Computed values

NaDyNiWO6 (P21) by r2SCAN+U -> elastic tensor component C46 -0.5 GPa